{"compound": "trigonal ordered Ga0.5Al0.5P", "space_group": "P3m1", "method": "mBJ", "reciprocal of the direction-averaged inverse hole effective mass [mₑ]": 0.397}
{"compound": "TiNiGe half-Heusler", "system": "at 3 gigapascals", "method": "PBEsol", "reciprocal of the direction-averaged inverse hole effective mass [mₑ]": 0.879}
{"compound": "monoclinic hafnium dioxide", "space_group": "P21/c", "method": "PBE", "reciprocal of the direction-averaged inverse hole effective mass [mₑ]": 2.400}
{"compound": "c-boron nitride", "system": "(001) plane strained biaxially by -2%", "measured": "unstrained BN (cubic, F-43m): shear modulus 405 GPa (polycrystal, 298 K), Young's modulus 850 GPa (polycrystal, bulk, 100 nm indent depth, nanoindentation)", "method": "PBEsol", "reciprocal of the direction-averaged inverse hole effective mass [mₑ]": 0.514, "G_VRH [GPa]": 410.5, "E_Hill [GPa]": 935.1, "E_strain [meV/atom]": 13.69, "mean in-plane stress (negative in compression) [GPa]": -19.18}
{"compound": "monoclinic ordered Sn0.25Si0.75O2", "space_group": "C2/m", "method": "PBEsol", "reciprocal of the direction-averaged inverse hole effective mass [mₑ]": 1.299}
{"compound": "zinc-blende Si0.5Ge0.5", "method": "GLLB-SC", "reciprocal of the direction-averaged inverse hole effective mass [mₑ]": 0.167}
{"compound": "rhombohedral PbMgSSe", "space_group": "R3m", "method": "WC", "reciprocal of the direction-averaged inverse hole effective mass [mₑ]": 0.631}
{"compound": "orthorhombic Ga2AlPAs2", "space_group": "Imm2", "method": "PBE+D4", "reciprocal of the direction-averaged inverse hole effective mass [mₑ]": 0.169}
{"compound": "orthorhombic MgCu2SiSe4", "space_group": "Pmn21", "system": "-1.5% [100] uniaxial strain", "method": "LDA", "reciprocal of the direction-averaged inverse hole effective mass [mₑ]": 0.335}
{"compound": "monoclinic yttrium scandium aluminum nitride YSc2Al3N6", "space_group": "P2/m", "method": "mBJ", "reciprocal of the direction-averaged inverse hole effective mass [mₑ]": 0.408}
{"compound": "hexagonal GaBNAs", "space_group": "P-6m2", "method": "r²SCAN+rVV10", "remark": "doubtful: the gap is so narrow that the bands may be inverted", "reciprocal of the direction-averaged inverse hole effective mass [mₑ]": 0.189}
{"compound": "BeZnS2", "space_group": "P-4m2", "system": "-3.6% uniaxial strain along [001]", "method": "LDA (VWN)", "reciprocal of the direction-averaged inverse hole effective mass [mₑ]": 0.424}
{"compound": "tetragonal CaAgTeF", "space_group": "P4/nmm", "method": "WC", "remark": "doubtful", "reciprocal of the direction-averaged inverse hole effective mass [mₑ]": 0.417}
{"compound": "2H-SnS2", "space_group": "P-3m1", "system": "+1.5% biaxial strain in the (0001) plane", "method": "LDA", "reciprocal of the direction-averaged inverse hole effective mass [mₑ]": 0.382, "E_strain [meV/atom]": 4.449, "mean in-plane stress (negative in compression) [GPa]": 2.140}
{"compound": "cubic tripotassium bismuthide", "space_group": "Fm-3m", "method": "PBEsol", "remark": "doubtful", "reciprocal of the direction-averaged inverse hole effective mass [mₑ]": 0.172}
{"compound": "orthorhombic thallium lead triiodide", "space_group": "Cmcm", "method": "r²SCAN", "remark": "doubtful", "reciprocal of the direction-averaged inverse hole effective mass [mₑ]": 0.758}
{"compound": "half-Heusler TaFeSb", "space_group": "F-43m", "method": "WC", "reciprocal of the direction-averaged inverse hole effective mass [mₑ]": 0.930, "G_VRH [GPa]": 94.97, "E_Hill [GPa]": 244.2, "second-order elastic constant C11 [GPa]": 351.8, "second-order elastic constant C12 [GPa]": 109.0}
{"compound": "trigonal scandium silver selenide ScAgSe2", "space_group": "P-3m1", "system": "(0001) plane strained biaxially by +0.75%", "method": "PBEsol", "reciprocal of the direction-averaged inverse hole effective mass [mₑ]": 0.234, "E_strain [meV/atom]": 0.822, "mean in-plane stress (negative in compression) [GPa]": 0.872}
{"compound": "ScAlN2", "space_group": "R3m", "system": "-1.6% uniaxial strain along [1-100]", "method": "PBEsol", "remark": "doubtful", "reciprocal of the direction-averaged inverse hole effective mass [mₑ]": 2.133}
{"compound": "LiF", "space_group": "Fm-3m", "method": "LDA", "remark": "doubtful", "reciprocal of the direction-averaged inverse hole effective mass [mₑ]": 2.285}
{"compound": "tetragonal ordered Zr0.5Ti0.5NiSn", "space_group": "P-4m2", "method": "LAK", "reciprocal of the direction-averaged inverse hole effective mass [mₑ]": 0.708}
{"compound": "cubic ordered SrTe0.25S0.75", "space_group": "Pm-3m", "method": "LDA", "reciprocal of the direction-averaged inverse hole effective mass [mₑ]": 0.382, "G_VRH [GPa]": 32.28, "E_Hill [GPa]": 80.08, "highest Γ-point phonon frequency of the simulation cell [cm^-1]": 202.5, "mixing energy relative to SrS and SrTe in the Fm-3m structure [meV/atom]": 87.18, "Voigt-Reuss-Hill Poisson ratio ν_VRH": 0.240}
{"compound": "Cu3NbSe3S", "space_group": "R3m", "system": "-1% biaxial strain in the (11-20) plane", "method": "RPBE", "reciprocal of the direction-averaged inverse hole effective mass [mₑ]": 0.632}
{"compound": "orthorhombic ordered W0.5Mo0.5O3", "space_group": "Cmm2", "method": "PBE", "remark": "doubtful", "reciprocal of the direction-averaged inverse hole effective mass [mₑ]": 1.747}